crystal & space group & method & r2SCAN+SOC band gap [eV] \\
\hline
N$_2$H$_7$ZnPO$_4$ & P2$_1$/c, No. 14 & r2SCAN+SOC & 4.87 \\
TaMnFeGe & F-43m & r2SCAN+SOC & 0.52 \\
C$_{12}$H$_{26}$Cl$_2$N$_6$O$_{12}$Pd & P$\bar{1}$, No. 2 & r2SCAN+SOC & 2.41 \\
Y$_2$SrSi$_2$S$_8$ & Cc, No. 9 & r2SCAN+SOC & 3.18 \\
Sr$_4$SiAs$_4$ & P4$_2$/nmc, No. 137 & r2SCAN+SOC & 0.63 \\
U$_3$CaRb$_4$O$_{12}$ & Im$\bar{3}$m, No. 229 & r2SCAN+SOC & 1.73 \\
SnBi$_4$Te$_7$ & P$\bar{3}$m1, No. 164 & r2SCAN+SOC & 0.00 \\
PdN$_2$O$_6$ & P2$_1$/c, No. 14 & r2SCAN+SOC & 1.83 \\
InBrCl$_4$ & C2/c, No. 15 & r2SCAN+SOC & 2.80 \\
Ba$_2$AsF$_7$ & C2/c, No. 15 & r2SCAN+SOC & 5.98 \\
PdZnBi$_2$O$_6$ & R3, No. 146 & r2SCAN+SOC & 0.90 \\